DFT results

Compound	Symmetry	System	Functional	Remark	Result	lab value
BiY6O12	#148	uniaxial strain ∥ [0001]: -2.4%, transverse dimensions constant	HSE06	-	density of states within about 0.4 eV of the Fermi energy 0.448 states/eV per atom; strain-induced change in total energy 6.852 meV per atom; applied uniaxial stress (σ > 0 for tension) -6.773 GPa	-
Ca2Sb2S5	#14	positive charge carriers (holes)	r²SCAN with spin–orbit coupling	-	S (900 K, doping 1e+18 cm⁻³) 640 μV/K; S (900 K, doping 1e+19 cm⁻³) 442 μV/K; S (900 K, doping 1e+20 cm⁻³) 250 μV/K; S (900 K, doping 1e+21 cm⁻³) 90 μV/K	-
CoCu2Sr2O2Se2	#139	-	r²SCAN+rVV10	-	modulus of elasticity in shear 42 GPa; elastic modulus 110 GPa	-
ScSrSb(100)	#129	4.5 Å slab	r²SCAN	-	surface electron affinity 2.79 eV	-
In2MgP2	#166	-	vdW-DF-cx	doubtful: it includes the strain energy of another functional's geometry	enthalpy of formation -0.28 eV per atom	-
AgVTeO5	P21/c	(011) surface, ending in AgO over Te and O, from the bulk band edges	HSE06	-	surface electron affinity 2.71 eV	-
Pd2LaGe2(101)	#139	terminated by half a plane of La over Pd	r²SCAN	-	out-of-plane displacement of outer lanthanum atoms (positive away from the slab centre) -0.34 angstrom	-
AlFe2	#141	-	r²SCAN	-	imaginary part of the dielectric constant due to interband transitions at 3 eV 12; imaginary part of the dielectric constant due to interband transitions at 5 eV 7.1	-
fluorite CaF2	-	(V_Ca–V_Ca) defect complex	HSE06	the host may rearrange around v_Ca–v_Ca(-2)	association energy for V_Ca^-1 + V_Ca^-1 ⇌ (V_Ca-V_Ca)^-2 (isolated defects minus complex) 1.28 eV	-
RhCaSrSi	#160	-	r²SCAN+rVV10	-	reflectivity at 450 nm 47 %; reflectivity at 550 nm 49 %; reflectivity at 633 nm 68 %; reflectivity at 650 nm 66 %	-
Ti2AlN	P63/mmc	dilute Mo solute	r²SCAN	it replaces Al	enthalpy of solution at saturation 0.51 eV; misfit volume ΔV -0.3 Å³ per solute atom	-
GaTi4N2	#63	double counting: fixed, bands: r2scan, kelvin: 600	r²SCAN+DMFT at 600 K with a fixed double counting	-	spectral weight on magnetic ions normalised to the total at the poorer edge of the DMFT energy gap, assigned 0 if there is no gap or a broad band sets it 0.00 %	-
NbTi3Hf4	#25	-	r²SCAN	-	DOS at EF with SOC 0.90 per eV per atom; cohesive energy with SOC 5.51 eV per atom	-
PuLaS3	#62	-	r²SCAN	-	atomic volume 24.1 Å³ per atom	-
K2CuAlAs2	Ibam	-	r²SCAN+rVV10	-	compression modulus 34 GPa	-
ZnNa2B6O11	#15	-	r²SCAN	-	modulus of elasticity in shear 19.5 GPa; elastic modulus 52.9 GPa; Poisson's ratio 0.36; crystal density 2.79 g/cm3; B 58.6 GPa; elastic anisotropy index Aᵁ 4.0	-
N2H8MnSO4F3	#14	-	r²SCAN+U+rVV10 shifted to the HSE06 gap	-	photon energy at which the direct absorption coefficient reaches 1 μm⁻¹ 4.85 eV; calculated absorption threshold measured from the band-gap energy 1.00 eV; photon energy at which the direct absorption coefficient reaches 10 μm⁻¹ 5.00 eV; direct contribution to the absorption coefficient at 589 nm 0.00 per μm; ideal PCE at 0.5 μm absorber thickness (direct transitions only) 0.0 %	-
AlAuS2	#49	-	MACE-MPA-0+D3(BJ) (machine-learned potential)	-	enthalpy of formation -0.73 eV per atom	-
Pu2NaF7	#166	-	r²SCAN shifted to the HSE06 gap	-	photon energy at which the direct absorption coefficient reaches 1 μm⁻¹ 3.89 eV; calculated absorption threshold measured from the band-gap energy 0.05 eV; photon energy at which the direct absorption coefficient reaches 10 μm⁻¹ 6.31 eV; direct contribution to the absorption coefficient at 589 nm 0.00 per μm; ideal PCE at 0.5 μm absorber thickness (direct transitions only) 0.1 %	-
Na2Ag2US4	C2/m	-	r²SCAN	-	U magnetic moment 1.94 μ_B	-
cubic TiSrO3	#221	-	r²SCAN	-	calculated E_gap 2.26 eV	band gap = 3.2 eV (cubic perovskite)
defect chalcopyrite Al2HgSe4	-	-	r²SCAN	-	vibrational free energy F_vib at T = 50 K 32 meV per atom; vibrational free energy F_vib at T = 100 K 27 meV per atom; vibrational free energy F_vib at T = 200 K 5 meV per atom; vibrational free energy F_vib at T = 298 K -27 meV per atom; vibrational free energy F_vib at T = 600 K -169 meV per atom; vibrational free energy F_vib at T = 1000 K -415 meV per atom	-
RhSbS3	Pnma	S vacancy, site 4c at 0.17 0.25 0.49, in the growth that favours it most	r²SCAN with HSE06 band edges	-	charge-state +2 formation energy (EF at the VB maximum) 1.03 eV; charge-state +1 formation energy (EF at the VB maximum) 1.47 eV; charge-state 0 formation energy (EF at the VB maximum) 1.64 eV; charge-state -1 formation energy (EF at the VB maximum) 2.49 eV; charge-state -2 formation energy (EF at the VB maximum) 3.12 eV	-
Tl3GdBr6	C2	-	r²SCAN+rVV10	-	Bader partial charge averaged over Tl sites 0.69 e; Bader partial charge averaged over Gd sites 2.00 e; Bader partial charge averaged over Br sites -0.68 e	-